DFT results

r2SCAN meta-GGA run on Ba2MgRhO6 (Fm-3m) finished: energy above hull = 0.0 meV/atom, cohesive energy = 5.02 eV/atom, density = 6.31 g/cm³